DFT results

Calculations on K2HgNpO6 in C2/m with r2SCAN yield an abs(m_spin) on Hg (SOC) of 0.00 Bohr magnetons and a total spin moment (SOC included) of 0.00 μB per formula unit. Calculations on PaLiKS₃ in P2₁/m with r2SCAN+rVV10 yield an abs(m_spin) on Pa (SOC) of 0.80 Bohr magnetons. Calculations on GdSb₅O₁₂ in R3̄m with r2SCAN yield an abs(m_spin) on Gd (SOC) of 6.92 Bohr magnetons and a total spin moment (SOC included) of 6.97 μB per formula unit. Calculations on MnCdTl₂Br₆ in R3̄ with r2SCAN+U+rVV10 yield an abs(m_spin) on Mn (SOC) of 4.53 Bohr magnetons. With r2SCAN+rVV10, we obtain for CuGdSrTe₂S in Cmcm an abs(m_spin) on Gd (SOC) of 6.95 Bohr magnetons. Calculations on PuLiRb₂F₆ in Fm3̄m with r2SCAN yield an abs(m_spin) on Pu (SOC) of 4.19 Bohr magnetons and a total spin moment (SOC included) of 4.85 μB per formula unit. Calculations on YbNaSe₂ in R3̄m with r2SCAN yield an abs(m_spin) on Yb (SOC) of 0.59 Bohr magnetons. With r2SCAN, we obtain for Ti5FeIr4 in P4/mmm an abs(m_spin) on Fe (SOC) of 1.71 Bohr magnetons and a total spin moment (SOC included) of 0.71 μB per formula unit. With r2SCAN, we obtain for CoHf₂B₂ in P4/mbm an abs(m_spin) on Co (SOC) of 1.50 Bohr magnetons and a total spin moment (SOC included) of 1.30 μB per formula unit. Calculations on UTl₂KSe₄ in P2/m with r2SCAN+rVV10 yield an abs(m_spin) on U (SOC) of 1.28 Bohr magnetons. Calculations on GdPoAt in Pmmn with r2SCAN+rVV10 yield an abs(m_spin) on Gd (SOC) of 7.01 Bohr magnetons. Calculations on Pt₂CoLa₆Br₃ in C2/m with r2SCAN+rVV10 yield an abs(m_spin) on Co (SOC) of 0.30 Bohr magnetons and a total spin moment (SOC included) of 0.52 μB per formula unit. Calculations on CrCa₂SbO₆ in P2₁/m with r2SCAN+U yield an abs(m_spin) on Cr (SOC) of 2.42 Bohr magnetons. With r2SCAN+U, we obtain for PtNiCaO₄ in Imma an abs(m_spin) on Ni (SOC) of 1.69 Bohr magnetons. With r2SCAN+rVV10, we obtain for Sn₂PuI₆ in C2/m an abs(m_spin) on Pu (SOC) of 5.35 Bohr magnetons and a total spin moment (SOC included) of 5.82 μB per formula unit. Calculations on Ir₃RhCa₂ in R3̄m with r2SCAN yield an abs(m_spin) on Ir (SOC) of 0.00 Bohr magnetons. Calculations on TiCoTe₂ in Cmce with r2SCAN+rVV10 yield an abs(m_spin) on Co (SOC) of 1.31 Bohr magnetons, an abs(m_spin) on Ti (SOC) of 0.34 Bohr magnetons and a total spin moment (SOC included) of 0.99 μB per formula unit. Calculations on Ca2AmSbO6 in Pc with r2SCAN yield an abs(m_spin) on Am (SOC) of 5.20 Bohr magnetons and a total spin moment (SOC included) of 5.83 μB per formula unit. Calculations on VTlPS₅ in C2/m with r2SCAN yield an abs(m_spin) on V (SOC) of 1.05 Bohr magnetons and a total spin moment (SOC included) of 1.00 μB per formula unit. With r2SCAN, we obtain for ZnCoFeTa in F4̄3m an abs(m_spin) on Fe (SOC) of 1.96 Bohr magnetons and an abs(m_spin) on Co (SOC) of 1.33 Bohr magnetons. Calculations on UK₂Sb₂Se₆ in C2/m with r2SCAN+rVV10 yield an abs(m_spin) on U (SOC) of 1.85 Bohr magnetons. Calculations on GaPtPdNi in F4̄3m with r2SCAN yield an abs(m_spin) on Ni (SOC) of 0.53 Bohr magnetons. Calculations on OsSr₃O₆ in P1̄ with r2SCAN yield an abs(m_spin) on Os (SOC) of 0.83 Bohr magnetons. With r2SCAN, we obtain for TlPuO2(CO3) in P63/mmc an abs(m_spin) on Pu (SOC) of 2.34 Bohr magnetons. Calculations on CuRbSbCl₆ in P1 with r2SCAN+U+rVV10 yield an abs(m_spin) on Cu (SOC) of 0.58 Bohr magnetons. With r2SCAN, we obtain for Co5Ir3 in C2/c an abs(m_spin) on Co (SOC) of 1.98 Bohr magnetons and a total spin moment (SOC included) of 10.71 μB per formula unit. With r2SCAN+rVV10, we obtain for Bi₃Y₂La₃ in P6₃/mcm an abs(m_spin) on Y (SOC) of 0.33 Bohr magnetons. With r2SCAN, we obtain for NpPtRb₂O₆ in I4/mmm an abs(m_spin) on Pt (SOC) of 0.34 Bohr magnetons, an abs(m_spin) on Np (SOC) of 0.28 Bohr magnetons and a total spin moment (SOC included) of 0.76 μB per formula unit. Calculations on Mn₄WHf in F4̄3m with r2SCAN yield an abs(m_spin) on Mn (SOC) of 2.99 Bohr magnetons. With r2SCAN+U, we obtain for IrPtCoO₆ in P3̄1c an abs(m_spin) on Co (SOC) of 2.54 Bohr magnetons, an abs(m_spin) on Ir (SOC) of 0.85 Bohr magnetons, an abs(m_spin) on O (SOC) of 0.16 Bohr magnetons and a total spin moment (SOC included) of 0.28 μB per formula unit. With r2SCAN+U, we obtain for TiNiTeO₆ in P3̄1c an abs(m_spin) on Ni (SOC) of 1.75 Bohr magnetons. With r2SCAN+rVV10, we obtain for NpBiNa₂Se₄ in P2/m an abs(m_spin) on Np (SOC) of 3.58 Bohr magnetons.